First-principles data

At the vdW-DF3-opt2 level, Ba4Cu (Cmce) shows a sliding energy barrier of 5.43 meV/Å^2 and an interlayer sliding barrier (at the harder gap if there are two) of 5.43 meV/Å^2.
According to vdW-DF-cx, Ge2AsS2 (C2/m) has a sliding energy barrier of 24.63 meV/Å^2 and an interlayer sliding barrier (at the harder gap if there are two) of 24.63 meV/Å^2.
According to r2SCAN+rVV10, Mg2SI2 (P-3m1) has a sliding energy barrier of 1.01 meV/Å^2 and an interlayer sliding barrier (at the harder gap if there are two) of 1.01 meV/Å^2.
At the r2SCAN+rVV10 level, Sc2NCl2 (R-3m) shows a sliding energy barrier of 1.02 meV/Å^2 and an interlayer sliding barrier (at the harder gap if there are two) of 1.02 meV/Å^2.